ordered Cd0.5Zn0.5Se in P-4m2, No. 115 / PET-MAD-S 1.6 (machine-learned potential) / unit cell volume (4 atoms) 102.5 Å³ / volume per atom 25.62 Å³
Hg4CdSe2Te3 in I-4m2, No. 119 / r2SCAN+rVV10 / cell volume V 647.6 Å³ / number of atoms in the cell 20
AgPS3 in C2/m, No. 12 / r2SCAN+D4 / conventional cell volume (Z = 4) 423.6 Å³
MgHfN2 in I41/amd / DFT-HSE06 / cell volume V 178.4 Å³ / number of atoms in the cell 16